{"formula": "Hf7S12", "sg": "P-1, triclinic", "xc": "r²SCAN", "Hf 5d electron count per atom (filled states)": 2.8, "S 3p electron count per atom (filled states)": 4.6, "occupied S 3p band center relative to the Fermi level [eV]": -4.34}
{"formula": "TeO2", "sg": "Fdd2, orthorhombic", "xc": "r²SCAN", "Te 5s electron count per atom (filled states)": 1.4, "normalized first moment of the occupied Te 5s projected density of states about the VBM [eV]": -8.19, "Te 5p electron count per atom (filled states)": 1.9, "normalized first moment of the occupied Te 5p projected density of states about the VBM [eV]": -4.44, "O 2p electron count per atom (filled states)": 5.0, "normalized first moment of the occupied O 2p projected density of states about the VBM [eV]": -2.87}